DFT results

Within HSE06, Pt₄MgGa₅ (Cm, #8) (+2% uniaxial strain along [001]) is found to have a theoretical band-gap energy of 0.00 eV.

Within r2SCAN+U, YMn2PaO8 (C2) is found to have an effective valence band density of states (300 K) of 1.2e+20 per cm³, an energy separation to the next valence band of the same spin of 0.12 eV and a separation of the valence-band edges of the two spin channels of 0.25 eV.

Within r2SCAN, IrSiSe (P2₁/c, #14) (remark: without LO-TO splitting) is found to have a highest Γ-point phonon frequency of 510 cm-1.

Within PBEsol+DMFT, a neutral He interstitial in LaCu2O4 (I41/a) (28-atom cell) (remark: doubtful: the cells may differ in a second way, such as a distortion that only some of them made, so their differences needn't come from the stated change) is found to have a highest long-lived on-site d-electron moment in the paramagnetic (PM) phase of 0.622 μB.

Ge4Te3Se4 (P-1) was studied in r2SCAN+rVV10, where its bulk modulus K equals 21 GPa.

Within r2SCAN, InGeSbO₆ (P4₂nm, #102) (at 600 K) is found to have a phonon thermal conductivity along the a axis of 8.3 W m⁻¹ K⁻¹, a κ_lat (b axis) of 8.3 W m⁻¹ K⁻¹ and a κ_lat (c axis) of 9.3 W m⁻¹ K⁻¹.

Cs3Na2I5 (Immm) was studied in r2SCAN+rVV10, where its atomic volume equals 43.4 Å3/atom.

Within r2SCAN+rVV10, from the elastic constants, TlBi₃Te₂I₆ (C2, #5) is found to have a longitudinal sound velocity v_l (polycrystalline average) of 1.75 km s⁻¹, a polycrystalline shear wave velocity v_s of 0.95 km s⁻¹ and a Debye characteristic temperature from elastic data of 89 K.

Within TASK, Hg₂ZnSeTe₂ (P3m1, #156) (at 6 GPa) (remark: doubtful) is found to have an imaginary part of the refractive index at 589 nm of 0.565.

Within r2SCAN+rVV10, the orthorhombic nickel monosilicide (111)/monoclinic Al₂Ge₂O₇(100) interface (remark: this method failed a lab check: work of separation) is found to have an interfacial work of separation of 1.35 J m⁻².

TlKS (Pnma, #62) was studied in PET-OMat-S+D3(BJ) (machine-learned potential), where its G_VRH equals 7.48 GPa, its modulus of elasticity (Hill average) equals 19.14 GPa, its Hill-averaged Poisson ratio equals 0.280, its longitudinal sound velocity v_l (polycrystalline) equals 2.164 km s⁻¹, its v_t (polycrystal) equals 1.197 km s⁻¹ and its Debye temperature derived from elastic moduli equals 128.9 K.

Within optB86b-vdW, Cd₃SeTe₂ (P4̄m2, #115) is found to have a theoretical band-gap energy of 0.40 eV.

Within r2SCAN, CaHf₂Pt₃ (P4/mmm, #123) is found to have a density of 13.86 g/cm³, a ⟨d_NN⟩ of 2.843 angstrom, a unit-cell edge length a of 3.365 angstrom, a lattice constant c of 10.39 angstrom and a mean bond length between the Hf site and its 8 nearest neighbours of 2.816 angstrom.

Within r2SCAN, CoCr₂Te₄ (C2/m, #12) is found to have a magnitude of the Co spin magnetic moment with spin-orbit coupling of 1.55 μB, a magnitude of the Cr spin magnetic moment with spin-orbit coupling of 3.22 μB, a magnitude of the Te spin magnetic moment with spin-orbit coupling of 0.16 μB and a net spin magnetic moment including spin–orbit interaction of 7.52 μB per formula unit.

the cubic iron rhodium (100)/rock-salt magnesium oxide (100) interface, lattice match 2 was studied in r2SCAN+rVV10 (remark: this method failed a lab check: work of separation), where its interfacial work of separation equals 1.07 J m⁻².

Mn3Pd3Au2 (Pmmm) was studied in r2SCAN, where its Mn–Pd nearest-neighbor distance equals 2.70 angstrom, its Mn–Au nearest-neighbor distance equals 2.74 angstrom and its Pd–Au nearest-neighbor distance equals 2.78 angstrom.